Simulation summary

Within G0W0 from r²SCAN, with spin-orbit coupling where it matters, averaged at 300 K, over all directions, ScSbTe$_3$ (R3m, #160) (start: r²SCAN, carriers: holes) is found to have a G₀W₀ mean hole effective mass m$_h$* of 0.27 m₀.